Calculated properties

Ag₂Au₂SnSb (space group P4mm) was studied in HSE06, where its DOS near EF (about ±0.4 eV) equals 0.262 states/eV per atom. Na₂Sn₂W₃O₁₂ (space group I2₁3) was studied in r2SCAN, where its EST (electron) equals 1.20 eV, its separation between the self-trapped electron level and the bottom of the conduction band equals 2.67 eV and its self-trapping energy of a metal- or metalloid-centered electron polaron equals 1.20 eV. Within r2SCAN+U, Y₂NiGeO₆ (space group P2₁/c) is found to have a number of electrons in occupied 4d states per Y atom of 1.2, an Y 4d-band center vs. VBM (occupied states) of -3.04 eV, a number of electrons in occupied 3d states per Ni atom of 8.2, a Ni 3d-band center vs. VBM (occupied states) of -2.61 eV, a number of electrons in occupied 4s states per Ge atom of 0.6 and a Ge 4s-band center vs. VBM (occupied states) of -7.64 eV. InHf₃S₆ (space group R-3m) was studied in r2SCAN+rVV10, where its bulk modulus K equals 40 GPa. Tl₃Ce₃PaS₈ (space group R-3m) was studied in r2SCAN+rVV10 shifted to the HSE06 gap, where its calculated absorption onset energy minus bandgap equals 0.00 eV, its E_onset (direct absorption, α = 10/μm) equals 4.49 eV, its optical absorption coefficient for vertical transitions at a wavelength of 589 nm equals 2.6 per μm and its η_max of an ideal 0.5 μm thick solar cell (direct transitions only) equals 22.1 %. BaSrRhIn (space group R3m) was studied in r2SCAN+rVV10, where its average Bader volume of Ba equals 43.8 Å3, its average Bader volume of Sr equals 41.1 Å3, its average Bader volume of Rh equals 35.5 Å3 and its average Bader volume of In equals 32.0 Å3. Within r2SCAN with HSE06 band edges, B vacancy in Ba2BN2F (space group Pnma) is found to have a trap level Et − Ev (-/0) of 2.58 eV, a trap depth Ec − Et (-/0) of 1.11 eV, a trap level Et − Ev (2-/-) of 3.55 eV, a trap depth Ec − Et (2-/-) of 0.14 eV, a trap level Et − Ev (3-/2-) of 3.59 eV and a trap depth Ec − Et (3-/2-) of 0.10 eV. MoCo₄Al₃ (space group P4/mmm) was studied in r2SCAN, where its E_f equals -0.4 eV/atom. Within r2SCAN, VWPt₆ (space group P-6m2) is found to have an atomic volume of 15 A^3/atom. CsNa5Se3 (space group Cmcm) was studied in r2SCAN + SOC, where its SOC-induced valence-band spin splitting equals 0.00 meV, its valence-band spin-splitting coefficient α equals 0.00 eV Å, its spin splitting ΔCB equals 0.00 meV and its spin-splitting strength α in the conduction band equals 0.00 eV Å. TiHfSb (space group I4/mmm) (in the unit cell of TiTaSb) was studied in PBEsol (remark: without LO-TO splitting), where its highest Γ-point phonon frequency equals 264 cm-1. ZnIn2Te2Se2 (space group P1) was studied in r2SCAN+rVV10, where its rms vibrational amplitude of zinc along a single axis at T = 0 K equals 0.051 Å, its rms vibrational amplitude of indium along a single axis at T = 0 K equals 0.043 Å, its rms vibrational amplitude of tellurium along a single axis at T = 0 K equals 0.041 Å and its rms vibrational amplitude of selenium along a single axis at T = 0 K equals 0.046 Å. Within r2SCAN + SOC, holes in Ca2SeS (space group P4/nmm) is found to have a thermopower S with 1e+18 carriers/cm³ at 300 K of 461 μV/K, a thermopower S with 1e+19 carriers/cm³ at 300 K of 271 μV/K, a thermopower S with 1e+20 carriers/cm³ at 300 K of 123 μV/K and a thermopower S with 1e+21 carriers/cm³ at 300 K of 32 μV/K. Within r2SCAN, Y3Au4Al4 (space group Immm) is found to have a reflectance trough wavelength of 460 nm and a reflectance at the local minimum of the reflection spectrum of 33 %. CuNi₂AuIn₂ (space group Cmmm) (+1.5% [001] uniaxial strain) was studied in r2SCAN, where its atomic volume equals 17 A^3/atom. CsNpF₆ (space group R-3) was studied in r2SCAN+U, where its opposite-spin valence band edge below the VBM equals 2.02 eV and its E_CBM(opposite spin) − E_CBM equals 0.50 eV.